Calculated properties

compound	symmetry	theory	result
tetragonal TaMn3Pt12 intermetallic	P4/mmm	DFT (r2SCAN)	conventional cell volume 242.2 Å³; number of atoms in the cell 16
rhombohedral hafnium zirconium rhodium antimonide (HfZrRh2Sb2)	R3m	DFT (LDA)	conventional cell volume (hexagonal axes, 18 atoms) 356.4 Å³; volume per atom 19.80 Å³
Ca2ZrTiO6	C2/m	DFT (r2SCAN)	conventional cell volume (20 atoms) 243.8 Å³; volume per atom 12.19 Å³
cubic CsPtPb intermetallic	F-43m	DFT (r2SCAN)	conventional cell volume 1897 Å³; number of formula units Z 16